Computed values

| compound | symmetry | method | site magnetic moment (max.) [Bohr magnetons] | μ_0M_s [T] | E(lowest non-FM order) − E(FM) [meV per magnetic atom] |
|---|---|---|---|---|---|
| Ba₄Cu₃O₆(O₂) | R3m, no. 160 | r²SCAN+U | 0.52 | 0.00 | -137 |